Computed values

1. CoF2 in P42/mnm: GGA-PBE cell volume V 71.77 Å³, number of atoms in the cell 6
2. rock-salt TiN in Fm-3m: GGA-PBE cell volume V (8 atoms) 77.24 Å³, volume per atom 9.655 Å³
3. Cr<sub>4</sub>Mn intermetallic in C2/m: r²SCAN cell volume V 134.8 Å³, number of atoms in the cell 10
4. iron copper antimonide (FeCu<sub>3</sub>Sb<sub>2</sub>) in I-42d: r²SCAN cell volume V (Z = 4) 439.9 Å³
5. Cd<sub>7</sub>S<sub>4</sub>Te<sub>3</sub> in Imm2: HSE06 cell volume V 821.8 Å³, number of atoms in the cell 28
6. In<sub>6</sub>PAs<sub>5</sub> in C222: PET-MAD-S 1.6 (machine-learned potential) cell volume V (24 atoms) 670.6 Å³
7. BaPt(BO3)2 in R-3: r²SCAN cell volume V (hexagonal axes) 375.6 Å³, number of formula units Z 3
8. TaNbHg intermetallic in P4/nmm: r²SCAN cell volume V (6 atoms) 114.8 Å³